Calculated properties

When Cu1 La2 Pd6 [C2/m] is calculated with DFT (r2SCAN), the ε′(633 nm) is 4.6 and the imaginary part of the relative permittivity at 633 nm is 20.

We ran DFT (r2SCAN) on Ga2 Si1 Y1 [P4/mmm] and found that its ε′(633 nm) is -12 and its imaginary part of the relative permittivity at 633 nm is 26.

We ran DFT (r2SCAN) on Co1 Fe4 Ti5 [P4/mmm] and found that its ε′(633 nm) is 16 and its imaginary part of the relative permittivity at 633 nm is 29.

When Cu2 Li1 Np1 P2 [P-3m1] is calculated with DFT (r2SCAN), the ε′(633 nm) is 10 and the imaginary part of the relative permittivity at 633 nm is 15.

When Al2 Ca2 Zn1 [Immm] is calculated with DFT (r2SCAN), the ε′(633 nm) is -6.9 and the imaginary part of the relative permittivity at 633 nm is 16.

When C2 Tm1 W1 [Pnma] is calculated with DFT (r2SCAN), the ε′(633 nm) is 6.9 and the imaginary part of the relative permittivity at 633 nm is 19.

When Al2 Ti1 Zn1 [P4/mmm] is calculated with DFT (r2SCAN), the ε′(633 nm) is 9.4 and the imaginary part of the relative permittivity at 633 nm is 23.

We ran DFT (r2SCAN) on Y2Ni4RhGe3 [P-4m2] and found that its ε′(633 nm) is -4.8 and its imaginary part of the relative permittivity at 633 nm is 18.